Computed values

DFT-HSE06 gives Fe5O12Si3 in Cc, no. 9 a maximum absolute local magnetic moment on Fe (atomic-sphere integration) of 4.09 μ_B and a maximum absolute local magnetic moment on O (atomic-sphere integration) of 0.12 μ_B.
DFT-HSE06 predicts that KFe(HSO4)(SO4)·2H2O in P1, no. 1 has a maximum absolute local magnetic moment on Fe (atomic-sphere integration) of 3.50 μ_B.
DFT-HSE06 gives F6FeNa in P4_2nm, no. 102 a maximum absolute local magnetic moment on Fe (atomic-sphere integration) of 2.54 μ_B.
DFT-HSE06 predicts that protactinium tetrafluoride (PaF4) in P-42_1c, no. 114 has a maximum absolute local magnetic moment on Pa (atomic-sphere integration) of 0.82 μ_B.